* a-(ZrO<sub>2</sub>)<sub>0.57</sub>(SiO<sub>2</sub>)<sub>0.394</sub>(Al<sub>2</sub>O<sub>3</sub>)<sub>0.036</sub>: r2SCAN with HSE06's shift (remark: a learned potential made the glass) calculated Tauc gap 5.49 eV, refractive index at 633 nm 1.888
* a-(SiO<sub>2</sub>)<sub>0.901</sub>(Al<sub>2</sub>O<sub>3</sub>)<sub>0.099</sub>: r2SCAN with HSE06's shift (remark: a learned potential made the glass) calculated Tauc gap 7.107 eV, refractive index at 633 nm 1.476
* a-(ZrO<sub>2</sub>)<sub>0.75</sub>(Bi<sub>2</sub>O<sub>3</sub>)<sub>0.25</sub>: r2SCAN with HSE06's shift (remark: a learned potential made the glass) calculated Tauc gap 3.78 eV, refractive index at 633 nm 2.291
* a-Ge<sub>34</sub>Si<sub>30</sub>Te<sub>36</sub>: r2SCAN with HSE06's shift (remark: a learned potential made the glass; this method failed a lab check: Tauc gap, between like materials) calculated Tauc gap 0.634 eV
* amorphous La50Nb25Ta25 oxide: r2SCAN with HSE06's shift (remark: a learned potential made the glass) calculated Tauc gap 4.845 eV, refractive index at 633 nm 2.080
* amorphous Hf48La37Al15 oxide: r2SCAN with HSE06's shift (remark: a learned potential made the glass) calculated Tauc gap 5.565 eV, refractive index at 633 nm 2.010
* a-Ge<sub>40</sub>Te<sub>32</sub>Se<sub>28</sub>: r2SCAN with HSE06's shift (remark: a learned potential made the glass; this method failed a lab check: Tauc gap, between like materials) calculated Tauc gap 0.532 eV
* a-(B<sub>2</sub>O<sub>3</sub>)<sub>0.527</sub>(MgO)<sub>0.473</sub>: r2SCAN with HSE06's shift (remark: a learned potential made the glass) calculated Tauc gap 6.899 eV, refractive index at 633 nm 1.555
* a-(SiO<sub>2</sub>)<sub>0.433</sub>(HfO<sub>2</sub>)<sub>0.398</sub>(Al<sub>2</sub>O<sub>3</sub>)<sub>0.17</sub>: r2SCAN with HSE06's shift (remark: a learned potential made the glass) calculated Tauc gap 5.991 eV, refractive index at 633 nm 1.736
* a-Ge<sub>19</sub>Sb<sub>19</sub>Te<sub>62</sub>: r2SCAN with HSE06's shift (remark: a learned potential made the glass; this method failed a lab check: Tauc gap, between like materials) calculated Tauc gap 0.620 eV
* amorphous Sb33Te35Se32: r2SCAN with HSE06's shift (remark: a learned potential made the glass; this method failed a lab check: Tauc gap, between like materials) calculated Tauc gap 0.877 eV
* a-Ge<sub>14</sub>Sb<sub>30</sub>Te<sub>16</sub>Se<sub>40</sub>: r2SCAN with HSE06's shift (remark: a learned potential made the glass; this method failed a lab check: Tauc gap, between like materials) calculated Tauc gap 0.958 eV
* a-Si<sub>0.65</sub>Al<sub>0.35</sub>O<sub>1.282</sub>N<sub>0.362</sub>: r2SCAN with HSE06's shift (remark: a learned potential made the glass) calculated Tauc gap 5.819 eV, refractive index at 633 nm 1.672
* amorphous Zr85Hf15 oxide: r2SCAN with HSE06's shift (remark: a learned potential made the glass) calculated Tauc gap 5.104 eV, refractive index at 633 nm 2.180
* a-Ge<sub>25</sub>Te<sub>36</sub>Se<sub>39</sub>: r2SCAN with HSE06's shift (remark: a learned potential made the glass; this method failed a lab check: Tauc gap, between like materials) calculated Tauc gap 1.06 eV
* a-(Al<sub>2</sub>O<sub>3</sub>)<sub>0.705</sub>(SiO<sub>2</sub>)<sub>0.214</sub>(B<sub>2</sub>O<sub>3</sub>)<sub>0.08</sub>: r2SCAN with HSE06's shift (remark: a learned potential made the glass) calculated Tauc gap 5.963 eV, refractive index at 633 nm 1.651
* a-(B<sub>2</sub>O<sub>3</sub>)<sub>0.288</sub>(SiO<sub>2</sub>)<sub>0.485</sub>(Al<sub>2</sub>O<sub>3</sub>)<sub>0.227</sub>: r2SCAN with HSE06's shift (remark: a learned potential made the glass) calculated Tauc gap 7.05 eV, refractive index at 633 nm 1.510
* a-(Al<sub>2</sub>O<sub>3</sub>)<sub>0.6</sub>(BaO)<sub>0.4</sub>: r2SCAN with HSE06's shift (remark: a learned potential made the glass) calculated Tauc gap 5.538 eV, refractive index at 633 nm 1.693
* amorphous Zr42Ta34La24 oxide: r2SCAN with HSE06's shift (remark: a learned potential made the glass) calculated Tauc gap 5.021 eV, refractive index at 633 nm 2.127
* a-As<sub>28</sub>Te<sub>15</sub>Se<sub>57</sub>: r2SCAN with HSE06's shift (remark: a learned potential made the glass; this method failed a lab check: Tauc gap, between like materials) calculated Tauc gap 1.262 eV